## Al2CrO5 (aluminum chromium oxide) in C2/c, #15
r2SCAN+U results
electron effective mass in a direction tilted 8 degrees from the a axis: 1.7 m0
b-axis electron effective mass: 6.9 m0
effective mass of electrons at an angle of 8° to the normal of the ab plane: 7.5 m0

## C8H8CdN6S2 in P21/c, #14
r2SCAN+rVV10 results
electron effective mass at 5° from the normal to the bc plane: 1.8 m0
electron m* at 5° relative to the c axis: 3.2 m0
b-axis electron effective mass: 5.5 m0